Simulation summary

Q: What does GGA-PBEsol give for Zn3CdMg2O6 (space group P3m1, #156)?
A: The unit cell volume is 121.2 Å³, the number of formula units Z is 1 and the volume per atom is 10.10 Å³.

Q: What does revTPSS give for Bi2PtCs2 (space group Cmcm, #63)?
A: The conventional cell volume is 818.7 Å³, the number of formula units Z is 4 and the volume per atom is 40.94 Å³.

Q: What does GGA-PBE give for SnGe (space group F-43m, #216)?
A: The conventional cell volume is 240.2 Å³, the number of formula units Z is 4 and the volume per atom is 30.03 Å³.

Q: What does r²SCAN give for ZnCaBaF6 (space group Imma, #74)?
A: The unit cell volume is 527.8 Å³, the number of formula units Z is 4 and the volume per atom is 14.66 Å³.

Task: estimate the GGA-PBE result for rhombohedral bismuth.
Answer: cell volume (hexagonal axes, 6 atoms) 221.0 Å³ and volume per atom 36.83 Å³

Task: estimate the SevenNet-l3i5 (machine-learned potential) result for Au4RuSc5 (space group P4/mmm, #123).
Answer: unit cell volume (Z = 1) 192.5 Å³ and volume per atom 19.25 Å³

Task: estimate the HSE06 result for Ta3InC (space group Cmcm).
Answer: volume of the unit cell 320.1 Å³ and number of formula units Z 4

Q: What does r²SCAN give for SnLa2BaO6 (space group R-3, #148)?
A: The unit cell volume (hexagonal axes) is 506.5 Å³ and the number of formula units Z is 3.

Q: What does SevenNet-l3i5 (machine-learned potential) give for LaGeSi (space group I-4m2, #119)?
A: The unit-cell volume is 277.0 Å³, the number of formula units Z is 4 and the volume per atom is 23.08 Å³.

Task: estimate the r2SCANh result for rutile TiO2 (space group P42/mnm).
Answer: unit-cell volume 61.86 Å³, number of formula units Z 2 and volume per atom 10.31 Å³

Q: What does LDA give for Al4BP5 (space group R3m)?
A: The unit cell volume (hexagonal axes, 30 atoms) is 554.6 Å³ and the volume per atom is 18.49 Å³.

Q: What does rev-vdW-DF2 give for ZrTa2HfSi4 (space group Pmm2, #25)?
A: The unit-cell volume is 136.4 Å³, the number of formula units Z is 1 and the volume per atom is 17.05 Å³.

Q: What does GGA-PBEsol give for NbMoAl6 (space group Cmmm)?
A: The volume of the unit cell is 731.8 Å³ and the number of atoms in the cell is 48.

Task: estimate the r²SCAN result for Ti2LaBaO6 (space group P4/mmm, #123).
Answer: volume of the conventional unit cell (10 atoms) 124.6 Å³

Q: What does GGA-PBEsol give for Ni3PdPtFe5 (space group Amm2, #38)?
A: The volume of the conventional unit cell (20 atoms) is 236.6 Å³ and the volume per atom is 11.83 Å³.

Task: estimate the HSE06 result for AgLaOSe (space group P4/nmm, #129).
Answer: cell volume V (Z = 2) 160.5 Å³

Q: What does r2SCAN+rVV10 give for Mo2TaN (space group Cmmm, #65)?
A: The unit cell volume (8 atoms) is 110.0 Å³ and the volume per atom is 13.76 Å³.

Task: estimate the WC result for double perovskite strontium aluminum niobate.
Answer: conventional cell volume (Z = 4) 470.1 Å³

Q: What does r²SCAN give for LuAlO3 (LuAP) (space group P63/mmc, #194)?
A: The unit cell volume (10 atoms) is 113.4 Å³.

Q: What does PET-OMat-S (machine-learned potential) give for In3BP2As2 (space group Pm)?
A: The unit cell volume is 189.8 Å³ and the number of atoms in the cell is 8.

Q: What does SevenNet-0+D3(BJ) (machine-learned potential) give for Rb4HfS4 (space group I-42m)?
A: The unit cell volume (18 atoms) is 772.6 Å³ and the volume per atom is 42.92 Å³.

Task: estimate the vdW-DF2 result for RbBrCl2 (space group R-3m, #166).
Answer: unit-cell volume (hexagonal axes) 383.4 Å³ and number of atoms in the cell 12

Q: What does r²SCAN give for KSbTeO6 (space group Imma, #74)?
A: The cell volume V is 523.1 Å³ and the number of formula units Z is 4.

Q: What does LDA give for RbScO2 (space group R-3m, #166)?
A: The volume of the unit cell (hexagonal axes, 12 atoms) is 188.6 Å³ and the volume per atom is 15.71 Å³.